DFT results

AuCu₄Sb in F4̄3m, cubic / r²SCAN / cell volume V: 344.9 Å³ / number of formula units Z: 4
Mg3GeO in Pm-3m / B3PW91 / cell volume V (5 atoms): 74.58 Å³
PtCd₄ in P4/nbm, tetragonal / MACE-MPA-0 (machine-learned potential) / cell volume V (Z = 2): 225.8 Å³
Mo₂Ru₂CN₃ in P3m1, trigonal / MACE-MPA-0 (machine-learned potential) / cell volume V: 80.23 Å³ / number of formula units Z: 1
HfZr2TiN4 in C2 / GGA-PBEsol / cell volume V: 356.8 Å³ / number of atoms in the cell: 32 / volume per atom: 11.15 Å³
NiPtAl in I4mm, tetragonal / r²SCAN / cell volume V (Z = 2): 77.34 Å³ / volume per atom: 12.89 Å³
HfB2 in Cmmm / PET-OMAD-S (machine-learned potential) / cell volume V: 58.54 Å³ / number of formula units Z: 2 / volume per atom: 9.757 Å³
Nb₂Se₃ in P2₁/m, monoclinic / r²SCAN / cell volume V (10 atoms): 206.3 Å³ / volume per atom: 20.63 Å³
GaAlP₂ in P4̄m2, tetragonal / optB88-vdW / cell volume V (4 atoms): 83.92 Å³ / volume per atom: 20.98 Å³
indium sulfide in Pbcn, orthorhombic / GGA-PBEsol / cell volume V: 424.9 Å³ / number of atoms in the cell: 20 / volume per atom: 21.24 Å³
HfRh₅ in Cmmm, orthorhombic / r²SCAN / cell volume V (Z = 2): 175.6 Å³ / volume per atom: 14.63 Å³
TaPdGe in P6₃mc, hexagonal / r²SCAN / cell volume V: 95.31 Å³ / number of formula units Z: 2 / volume per atom: 15.89 Å³
BiMo2O7 in P21 / r2SCAN+rVV10 / cell volume V: 795.0 Å³ / number of formula units Z: 6
wurtzite silicon carbide / r²SCAN / cell volume V: 41.35 Å³ / number of atoms in the cell: 4 / volume per atom: 10.34 Å³
MgCd₂S₃ in Immm, orthorhombic / r²SCAN / cell volume V (Z = 2): 233.8 Å³
TiTaNiPt in P4mm, tetragonal / r²SCAN / cell volume V (Z = 1): 59.92 Å³
SrZn₂Ge₂ in I4/mmm, tetragonal / GGA-PBEsol / cell volume V (10 atoms): 198.7 Å³
NiCu₄Al₂ in I4mm, tetragonal / MACE-MPA-0 (machine-learned potential) / cell volume V (Z = 2): 178.4 Å³
Gd₅Ir₂Zn₄ in Pbam, orthorhombic / PBE+U / cell volume V (Z = 2): 499.8 Å³
Mg₂Zn₂Se₃Te in C2, monoclinic / GGA-PBEsol / cell volume V: 411.4 Å³ / number of formula units Z: 2
hexagonal molybdenum phosphide / PET-MAD-S 1.6 (machine-learned potential) / cell volume V (2 atoms): 28.85 Å³
La₂NAs in P4/nmm, tetragonal / SevenNet-0 (machine-learned potential) / cell volume V (8 atoms): 198.8 Å³ / volume per atom: 24.85 Å³
hexagonal H₄NF / PBEsol+D3 / cell volume V: 115.8 Å³ / number of formula units Z: 2
cesium tellurium chloride in Fm3̄m, cubic / GGA-PBEsol / cell volume V: 1138 Å³ / number of atoms in the cell: 36